| crystal | space group | system | method | result |
|---|---|---|---|---|
| CaPdO<sub>5</sub>As | P-1 | - | HSE06 | calculated E<sub>g</sub>^dir 1.19 eV |
| C<sub>19</sub>H<sub>15</sub>NO<sub>5</sub> | P-1 | - | HSE06 | calculated E<sub>g</sub>^dir 4.04 eV; calculated energy gap including spin-orbit interaction 4.04 eV |
| ZrPO<sub>4</sub>F | C2/c | - | HSE06 | calculated E<sub>g</sub>^dir 6.22 eV; calculated energy gap including spin-orbit interaction 6.14 eV |
| AgLa<sub>5</sub>Te<sub>8</sub> | I-4 | - | HSE06 | calculated E<sub>g</sub>^dir 1.59 eV; calculated energy gap including spin-orbit interaction 1.29 eV; calculated lowest direct energy gap with spin–orbit effects 1.29 eV |
| pyrite-type nickel disulphide | Pa-3 | geometry: r2SCAN | LC-ωPBE | calculated E<sub>g</sub>^dir 7.24 eV |
| Cd4MnS5 | R3m | - | HSE06 | calculated E<sub>g</sub>^dir 2.32 eV |
| Na<sub>3</sub>SiS<sub>3</sub> | P2<sub>1</sub>/c | - | HSE06 | calculated E<sub>g</sub>^dir 4.08 eV; calculated energy gap including spin-orbit interaction 3.95 eV |
| α-P4S3 | Pnma | - | rVV10 | calculated E<sub>g</sub>^dir 2.28 eV |
| SnGe<sub>3</sub>Br<sub>8</sub> | R-3m | - | HSE06 | calculated E<sub>g</sub>^dir 2.76 eV; calculated energy gap including spin-orbit interaction 2.61 eV; calculated lowest direct energy gap with spin–orbit effects 2.72 eV |
| SnBa<sub>2</sub>B<sub>6</sub>O<sub>6</sub>S<sub>6</sub> | R-3 | - | HSE06 | calculated E<sub>g</sub>^dir 3.67 eV; calculated energy gap including spin-orbit interaction 3.29 eV |
| VMnBaF<sub>7</sub> | C2/c | - | HSE06 | calculated E<sub>g</sub>^dir 3.38 eV |
| KAsTeO6 | P312 | - | HSE06 | calculated E<sub>g</sub>^dir 5.11 eV; calculated energy gap including spin-orbit interaction 4.92 eV; calculated lowest direct energy gap with spin–orbit effects 5.11 eV |
| NaLuO2 | R-3m | - | HSE06 | calculated E<sub>g</sub>^dir 5.59 eV; calculated energy gap including spin-orbit interaction 5.55 eV; calculated lowest direct energy gap with spin–orbit effects 5.55 eV |
| SnHgCuAgTe<sub>4</sub> | I-4 | - | HSE06 | calculated E<sub>g</sub>^dir 0.32 eV; density ρ 6.47 g cm⁻³; energy above the convex hull of competing phases 0 meV atom⁻¹ |
| SrCuZnP<sub>2</sub>O<sub>8</sub> | P-1 | - | r²SCAN+U | calculated E<sub>g</sub>^dir 2.54 eV |
| Cs<sub>4</sub>GeSiS<sub>6</sub> | Cm | - | HSE06 | calculated E<sub>g</sub>^dir 3.71 eV; calculated energy gap including spin-orbit interaction 3.67 eV |
| silver vanadium trioxide | Cmcm | - | HSE06 | calculated E<sub>g</sub>^dir 2.41 eV; calculated energy gap including spin-orbit interaction 2.39 eV |
| K<sub>3</sub>LiSe<sub>2</sub>O<sub>8</sub> | P-3m1 | - | HSE06 | calculated E<sub>g</sub>^dir 5.98 eV; calculated energy gap including spin-orbit interaction 5.99 eV |
| MnCaGeO<sub>4</sub> | Pnma | - | r²SCAN+U | calculated E<sub>g</sub>^dir 2.53 eV |
| Ta<sub>2</sub>Ti<sub>4</sub>O<sub>13</sub> | C2/c | - | r²SCANh | calculated E<sub>g</sub>^dir 3.36 eV; calculated energy gap including spin-orbit interaction 3.36 eV; density ρ 6.13 g cm⁻³; energy above the convex hull of competing phases 20 meV atom⁻¹ |
| SnRhS | P2<sub>1</sub>/c | - | HSE06 | calculated E<sub>g</sub>^dir 0.90 eV; calculated energy gap including spin-orbit interaction 0.55 eV; calculated lowest direct energy gap with spin–orbit effects 0.89 eV |
| MgBiS<sub>2</sub>Cl | C2/m | - | HSE06 | calculated E<sub>g</sub>^dir 3.30 eV; calculated energy gap including spin-orbit interaction 2.53 eV; calculated lowest direct energy gap with spin–orbit effects 2.66 eV |
| PtHf7V8W4O48 | P1 | - | HSE06 | calculated E<sub>g</sub>^dir 3.83 eV |
| PuTlGeS<sub>4</sub> | P-1 | - | HSE06 | calculated E<sub>g</sub>^dir 2.53 eV |